DFT-r2SCAN predicts that Ag2AuCuGa8 in I4/mmm, tetragonal has a formation energy per atom of -0.04 eV atom⁻¹.
r²SCAN with HSE06 band edges gives N incorporated on the O sublattice (N_O) in Ca3O12Te2Zn3 in Ia-3d, cubic (at the allowed chemical potentials that minimize its formation energy) a formation energy with the Fermi level at midgap of 3.74 eV.